At the vdW-DF-cx level, ZrBr (space group R-3m) shows a conventional cell volume (hexagonal axes) of 291.9 Å³ and a number of formula units Z of 6. According to PET-OMAD-S (machine-learned potential), Ge2Sb2Te5 (space group Cm) has a conventional cell volume of 537.2 Å³, a number of atoms in the cell of 18 and a volume per atom of 29.84 Å³. At the SCAN+rVV10 level, TiPdSn intermetallic (space group No. 194) shows a conventional cell volume (Z = 2) of 103.0 Å³. At the GGA-PBEsol level, niobium dicarbide (space group No. 191) shows a conventional cell volume (3 atoms) of 26.27 Å³. At the r2SCAN+rVV10 level, the yttrium tin silicide Y<sub>2</sub>Sn<sub>3</sub>Si<sub>2</sub> (space group No. 12) shows a conventional cell volume of 323.9 Å³ and a number of atoms in the cell of 14. According to r²SCAN, TiSi<sub>39</sub>C<sub>40</sub> (space group No. 6) has a conventional cell volume (80 atoms) of 832.0 Å³. According to r²SCAN, TmCd<sub>2</sub> intermetallic (space group No. 191) has a conventional cell volume (3 atoms) of 70.08 Å³. At the r²SCAN level, Zr7TaN8 (space group P-6m2) shows a conventional cell volume of 189.8 Å³ and a number of atoms in the cell of 16. According to r2SCAN+rVV10, Cs2ZnSnTe4 (space group I-42m) has a conventional cell volume (Z = 2) of 600.8 Å³ and a volume per atom of 37.55 Å³. At the LAK level, La2ZrS5 (space group Pnma) shows a conventional cell volume (32 atoms) of 741.1 Å³ and a volume per atom of 23.16 Å³. At the r2SCAN+U level, SnIn<sub>4</sub>Fe<sub>6</sub>MnO<sub>18</sub> (space group No. 149) shows a conventional cell volume of 351.3 Å³, a number of atoms in the cell of 30 and a volume per atom of 11.71 Å³. According to r²SCAN, painite (CaAl<sub>9</sub>ZrO<sub>18</sub>B) has a conventional cell volume of 558.0 Å³ and a number of atoms in the cell of 60. According to PET-OMAD-S (machine-learned potential), HfCu intermetallic (space group No. 166) has a conventional cell volume (hexagonal axes) of 102.4 Å³ and a number of formula units Z of 3. At the GGA-PBEsol level, Sr2PbTiO6 (space group P4/mmm) shows a conventional cell volume (10 atoms) of 134.4 Å³. According to PBE+U, the barium vanadium iron oxide BaVFeO<sub>4</sub> (space group No. 8) has a conventional cell volume (56 atoms) of 920.6 Å³ and a volume per atom of 16.44 Å³. According to r²SCAN, the potassium magnesium mercury fluoride K<sub>2</sub>MgHgF<sub>6</sub> (space group No. 225) has a conventional cell volume (40 atoms) of 609.2 Å³ and a volume per atom of 15.23 Å³. According to SevenNet-0 (machine-learned potential), CrFePd<sub>6</sub> intermetallic (space group No. 107) has a conventional cell volume (16 atoms) of 236.9 Å³ and a volume per atom of 14.81 Å³. According to r2SCAN+rVV10, the rubidium chromium phosphide Rb<sub>2</sub>CrP<sub>2</sub> (space group No. 12) has a conventional cell volume (Z = 4) of 583.0 Å³ and a volume per atom of 29.15 Å³. According to r²SCAN, TaSi<sub>2</sub>AsP<sub>3</sub> (space group No. 62) has a conventional cell volume of 570.1 Å³, a number of atoms in the cell of 28 and a volume per atom of 20.36 Å³. According to BEEF-vdW, Ti3Pt3PbSi2 (space group Imm2) has a conventional cell volume (Z = 2) of 334.4 Å³ and a volume per atom of 18.58 Å³. According to r2SCAN+rVV10, rock-salt lithium chloride has a conventional cell volume of 130.8 Å³ and a number of formula units Z of 4. According to r²SCAN, Li<sub>2</sub>NaBO<sub>3</sub> (space group No. 59) has a conventional cell volume (14 atoms) of 132.4 Å³. According to SevenNet-0 (machine-learned potential), the strontium rhodium tantalum oxide Sr<sub>4</sub>RhTaO<sub>8</sub> (space group No. 12) has a conventional cell volume (28 atoms) of 410.7 Å³. According to r2SCAN+rVV10, RaBa11Te4O24 (space group I41/a) has a conventional cell volume of 2626 Å³, a number of formula units Z of 4 and a volume per atom of 16.41 Å³. According to r²SCAN, the calcium nickel ruthenium boride CaNiRu<sub>2</sub>B<sub>2</sub> (space group No. 74) has a conventional cell volume of 298.8 Å³, a number of atoms in the cell of 24 and a volume per atom of 12.45 Å³. At the GGA-PBEsol level, the scandium gallium aluminum arsenide Sc<sub>3</sub>Ga<sub>4</sub>AlAs<sub>8</sub> (space group No. 6) shows a conventional cell volume of 396.5 Å³ and a number of atoms in the cell of 16. According to r²SCAN, the lead copper sulfide Pb<sub>6</sub>Cu<sub>2</sub>S<sub>7</sub> (space group No. 148) has a conventional cell volume (hexagonal axes, 45 atoms) of 1098 Å³. At the r2SCAN+U+rVV10 level, FeBr2 (space group Pnma) shows a conventional cell volume (12 atoms) of 301.7 Å³. According to GGA-PBEsol, CsNaGeF<sub>6</sub> (space group No. 216) has a conventional cell volume (Z = 4) of 613.2 Å³. According to r2SCAN+SOC, PtCu5 (space group P4/mmm) has a conventional cell volume of 72.96 Å³ and a number of formula units Z of 1. According to MACE-MPA-0 (machine-learned potential), BiSn<sub>6</sub>In<sub>6</sub>Cu<sub>8</sub>Sb<sub>3</sub> (space group No. 6) has a conventional cell volume (Z = 1) of 559.1 Å³. At the r²SCAN level, the barium iron ruthenium oxide Ba<sub>2</sub>FeRuO<sub>6</sub> (space group No. 225) shows a conventional cell volume of 516.0 Å³ and a number of formula units Z of 4.